Simulation summary

## glassy C52Si34H14 (ρ = 2.204 g/cm³)
r2SCAN+rVV10 results
remark: a learned potential made the glass
constant-volume specific heat (harmonic approximation, 100 K): 0.178 J/g·K
constant-volume specific heat (harmonic approximation, 150 K): 0.351 J/g·K
constant-volume specific heat (harmonic approximation, 200 K): 0.521 J/g·K
constant-volume specific heat (harmonic approximation, 250 K): 0.674 J/g·K
constant-volume specific heat (harmonic approximation, 300 K): 0.805 J/g·K
constant-volume specific heat (harmonic approximation, 400 K): 1.00 J/g·K

## amorphous Si84Sr16 oxynitride with 73% N
r2SCAN+rVV10 results
remark: a learned potential made the glass
constant-volume specific heat (harmonic approximation, 100 K): 0.195 J/g·K
constant-volume specific heat (harmonic approximation, 150 K): 0.321 J/g·K
constant-volume specific heat (harmonic approximation, 200 K): 0.433 J/g·K
constant-volume specific heat (harmonic approximation, 250 K): 0.530 J/g·K
constant-volume specific heat (harmonic approximation, 300 K): 0.611 J/g·K
constant-volume specific heat (harmonic approximation, 400 K): 0.732 J/g·K

## amorphous Al38Y32Si30 oxynitride with 13% N
r2SCAN+rVV10 results
remark: a learned potential made the glass
constant-volume specific heat (harmonic approximation, 100 K): 0.213 J/g·K
constant-volume specific heat (harmonic approximation, 150 K): 0.339 J/g·K
constant-volume specific heat (harmonic approximation, 200 K): 0.443 J/g·K
constant-volume specific heat (harmonic approximation, 250 K): 0.527 J/g·K
constant-volume specific heat (harmonic approximation, 300 K): 0.593 J/g·K
constant-volume specific heat (harmonic approximation, 400 K): 0.686 J/g·K

## glassy 77In2O3-23ZnO (mol%)
r2SCAN+rVV10 results
remark: a learned potential made the glass
constant-volume specific heat (harmonic approximation, 500 K): 0.423 J/g·K
constant-volume specific heat (harmonic approximation, 600 K): 0.434 J/g·K

## glassy Ga15Ge20Se65
r2SCAN+rVV10 results
remark: a learned potential made the glass
constant-volume specific heat (harmonic approximation, 100 K): 0.218 J/g·K
constant-volume specific heat (harmonic approximation, 150 K): 0.265 J/g·K
constant-volume specific heat (harmonic approximation, 200 K): 0.288 J/g·K
constant-volume specific heat (harmonic approximation, 250 K): 0.301 J/g·K
constant-volume specific heat (harmonic approximation, 300 K): 0.308 J/g·K
constant-volume specific heat (harmonic approximation, 400 K): 0.316 J/g·K

## glassy SiO0.781N0.813
r2SCAN+rVV10 results
remark: a learned potential made the glass
constant-volume specific heat (harmonic approximation, 500 K): 0.962 J/g·K
constant-volume specific heat (harmonic approximation, 600 K): 1.03 J/g·K

## glassy Sb32Te68
r2SCAN+rVV10 results
remark: a learned potential made the glass
constant-volume specific heat (harmonic approximation, 100 K): 0.169 J/g·K
constant-volume specific heat (harmonic approximation, 150 K): 0.184 J/g·K
constant-volume specific heat (harmonic approximation, 200 K): 0.190 J/g·K
constant-volume specific heat (harmonic approximation, 250 K): 0.193 J/g·K
constant-volume specific heat (harmonic approximation, 300 K): 0.194 J/g·K
constant-volume specific heat (harmonic approximation, 400 K): 0.196 J/g·K

## glassy 48.1In2O3–32.6GeO2–19.3HfO2 (mol%)
r2SCAN+rVV10 results
remark: a learned potential made the glass
constant-volume specific heat (harmonic approximation, 100 K): 0.165 J/g·K
constant-volume specific heat (harmonic approximation, 150 K): 0.237 J/g·K
constant-volume specific heat (harmonic approximation, 200 K): 0.293 J/g·K
constant-volume specific heat (harmonic approximation, 250 K): 0.334 J/g·K
constant-volume specific heat (harmonic approximation, 300 K): 0.364 J/g·K
constant-volume specific heat (harmonic approximation, 400 K): 0.403 J/g·K

## glassy P5Te49Se46
r2SCAN+rVV10 results
remark: a learned potential made the glass
constant-volume specific heat (harmonic approximation, 100 K): 0.194 J/g·K
constant-volume specific heat (harmonic approximation, 150 K): 0.218 J/g·K
constant-volume specific heat (harmonic approximation, 200 K): 0.230 J/g·K
constant-volume specific heat (harmonic approximation, 250 K): 0.236 J/g·K
constant-volume specific heat (harmonic approximation, 300 K): 0.239 J/g·K
constant-volume specific heat (harmonic approximation, 400 K): 0.243 J/g·K

## glassy Sb45Te55
r2SCAN+rVV10 results
remark: a learned potential made the glass
constant-volume specific heat (harmonic approximation, 100 K): 0.169 J/g·K
constant-volume specific heat (harmonic approximation, 150 K): 0.185 J/g·K
constant-volume specific heat (harmonic approximation, 200 K): 0.191 J/g·K
constant-volume specific heat (harmonic approximation, 250 K): 0.194 J/g·K
constant-volume specific heat (harmonic approximation, 300 K): 0.196 J/g·K
constant-volume specific heat (harmonic approximation, 400 K): 0.197 J/g·K

## melt-quenched amorphous Fe73B27
DFT (r2SCAN) results
remark: a learned potential made the glass
constant-volume specific heat (harmonic approximation, 500 K): 0.531 J/g·K
constant-volume specific heat (harmonic approximation, 600 K): 0.542 J/g·K

## amorphous Ti60Zr25Al15 oxide
r2SCAN+rVV10 results
remark: a learned potential made the glass
constant-volume specific heat (harmonic approximation, 100 K): 0.211 J/g·K
constant-volume specific heat (harmonic approximation, 150 K): 0.349 J/g·K
constant-volume specific heat (harmonic approximation, 200 K): 0.461 J/g·K
constant-volume specific heat (harmonic approximation, 250 K): 0.546 J/g·K
constant-volume specific heat (harmonic approximation, 300 K): 0.609 J/g·K
constant-volume specific heat (harmonic approximation, 400 K): 0.691 J/g·K

## glassy HfO1.195N0.537
r2SCAN+rVV10 results
remark: a learned potential made the glass
constant-volume specific heat (harmonic approximation, 500 K): 0.296 J/g·K
constant-volume specific heat (harmonic approximation, 600 K): 0.306 J/g·K

## amorphous Al80Ge20 oxide
r2SCAN+rVV10 results
remark: a learned potential made the glass
constant-volume specific heat (harmonic approximation, 100 K): 0.209 J/g·K
constant-volume specific heat (harmonic approximation, 150 K): 0.361 J/g·K
constant-volume specific heat (harmonic approximation, 200 K): 0.493 J/g·K
constant-volume specific heat (harmonic approximation, 250 K): 0.602 J/g·K
constant-volume specific heat (harmonic approximation, 300 K): 0.688 J/g·K
constant-volume specific heat (harmonic approximation, 400 K): 0.807 J/g·K

## an amorphous solid of 80.0% TeO2, 15.0% Li2O, 5.0% Nb2O5 by moles
r2SCAN+rVV10 results
remark: a learned potential made the glass
constant-volume specific heat (harmonic approximation, 500 K): 0.493 J/g·K
constant-volume specific heat (harmonic approximation, 600 K): 0.508 J/g·K

## glassy 67.7SiO2–26.5TiO2–5.8Al2O3 (mol%)
r2SCAN+rVV10 results
remark: a learned potential made the glass
constant-volume specific heat (harmonic approximation, 500 K): 0.926 J/g·K
constant-volume specific heat (harmonic approximation, 600 K): 0.981 J/g·K

## glassy Al0.6La0.4O0.689N0.541
r2SCAN+rVV10 results
remark: a learned potential made the glass
constant-volume specific heat (harmonic approximation, 500 K): 0.537 J/g·K
constant-volume specific heat (harmonic approximation, 600 K): 0.558 J/g·K

## glassy 28.6Nb2O5–42.9HfO2–14.3La2O3–14.3TiO2 (mol%)
r2SCAN+rVV10 results
remark: a learned potential made the glass
constant-volume specific heat (harmonic approximation, 500 K): 0.438 J/g·K
constant-volume specific heat (harmonic approximation, 600 K): 0.453 J/g·K

## glassy Ge40S32Se28
r2SCAN+rVV10 results
remark: a learned potential made the glass
constant-volume specific heat (harmonic approximation, 100 K): 0.246 J/g·K
constant-volume specific heat (harmonic approximation, 150 K): 0.308 J/g·K
constant-volume specific heat (harmonic approximation, 200 K): 0.342 J/g·K
constant-volume specific heat (harmonic approximation, 250 K): 0.362 J/g·K
constant-volume specific heat (harmonic approximation, 300 K): 0.374 J/g·K
constant-volume specific heat (harmonic approximation, 400 K): 0.387 J/g·K

## glassy 67.5SiO2–18.5K2O–10.6B2O3–3.3Li2O (mol%)
r2SCAN+rVV10 results
remark: a learned potential made the glass; the cells have voids
constant-volume specific heat (harmonic approximation, 500 K): 0.967 J/g·K
constant-volume specific heat (harmonic approximation, 600 K): 1.02 J/g·K

## glassy 75.3SiO2–17.6B2O3–7.1GeO2 (mol%)
r2SCAN+rVV10 results
remark: a learned potential made the glass; the cells have voids
constant-volume specific heat (harmonic approximation, 500 K): 0.982 J/g·K
constant-volume specific heat (harmonic approximation, 600 K): 1.05 J/g·K

## glassy Si11As6Se83
r2SCAN+rVV10 results
remark: a learned potential made the glass
constant-volume specific heat (harmonic approximation, 500 K): 0.332 J/g·K
constant-volume specific heat (harmonic approximation, 600 K): 0.335 J/g·K

## glassy 52SnO2–28GeO2–20WO3 (mol%)
r2SCAN+rVV10 results
remark: a learned potential made the glass
constant-volume specific heat (harmonic approximation, 500 K): 0.453 J/g·K
constant-volume specific heat (harmonic approximation, 600 K): 0.471 J/g·K

## glassy Si17Te83
r2SCAN+rVV10 results
remark: a learned potential made the glass
constant-volume specific heat (harmonic approximation, 100 K): 0.170 J/g·K
constant-volume specific heat (harmonic approximation, 150 K): 0.192 J/g·K
constant-volume specific heat (harmonic approximation, 200 K): 0.204 J/g·K
constant-volume specific heat (harmonic approximation, 250 K): 0.210 J/g·K
constant-volume specific heat (harmonic approximation, 300 K): 0.214 J/g·K
constant-volume specific heat (harmonic approximation, 400 K): 0.219 J/g·K

## glassy 72.4Ta2O5-27.6WO3 (mol%)
r2SCAN+rVV10 results
remark: a learned potential made the glass
constant-volume specific heat (harmonic approximation, 500 K): 0.351 J/g·K
constant-volume specific heat (harmonic approximation, 600 K): 0.364 J/g·K

## glassy Si65N35 (ρ = 2.270 g/cm³)
r2SCAN+rVV10 results
remark: a learned potential made the glass
constant-volume specific heat (harmonic approximation, 100 K): 0.234 J/g·K
constant-volume specific heat (harmonic approximation, 150 K): 0.400 J/g·K
constant-volume specific heat (harmonic approximation, 200 K): 0.537 J/g·K
constant-volume specific heat (harmonic approximation, 250 K): 0.645 J/g·K
constant-volume specific heat (harmonic approximation, 300 K): 0.728 J/g·K
constant-volume specific heat (harmonic approximation, 400 K): 0.842 J/g·K

## glassy 26.7Al2O3–34.2HfO2–28.8SrO–10.3Y2O3 (mol%)
r2SCAN+rVV10 results
remark: a learned potential made the glass
constant-volume specific heat (harmonic approximation, 100 K): 0.173 J/g·K
constant-volume specific heat (harmonic approximation, 150 K): 0.258 J/g·K
constant-volume specific heat (harmonic approximation, 200 K): 0.326 J/g·K
constant-volume specific heat (harmonic approximation, 250 K): 0.378 J/g·K
constant-volume specific heat (harmonic approximation, 300 K): 0.417 J/g·K
constant-volume specific heat (harmonic approximation, 400 K): 0.468 J/g·K

## glassy Zr0.85Ba0.15O1.345N0.336
r2SCAN+rVV10 results
remark: a learned potential made the glass
constant-volume specific heat (harmonic approximation, 100 K): 0.173 J/g·K
constant-volume specific heat (harmonic approximation, 150 K): 0.263 J/g·K
constant-volume specific heat (harmonic approximation, 200 K): 0.331 J/g·K
constant-volume specific heat (harmonic approximation, 250 K): 0.381 J/g·K
constant-volume specific heat (harmonic approximation, 300 K): 0.416 J/g·K
constant-volume specific heat (harmonic approximation, 400 K): 0.460 J/g·K

## amorphous Zr64Hf36 oxide
r2SCAN+rVV10 results
remark: a learned potential made the glass
constant-volume specific heat (harmonic approximation, 100 K): 0.144 J/g·K
constant-volume specific heat (harmonic approximation, 150 K): 0.224 J/g·K
constant-volume specific heat (harmonic approximation, 200 K): 0.287 J/g·K
constant-volume specific heat (harmonic approximation, 250 K): 0.333 J/g·K
constant-volume specific heat (harmonic approximation, 300 K): 0.367 J/g·K
constant-volume specific heat (harmonic approximation, 400 K): 0.409 J/g·K